DFT results

Ta2CSe (P-6m2, No. 187) by SevenNet-0 (machine-learned potential) => unit cell volume (4 atoms) 59.55 Å³, volume per atom 14.89 Å³
AlGaS2 (Cm) by HSE06+D3 => unit cell volume (24 atoms) 531.3 Å³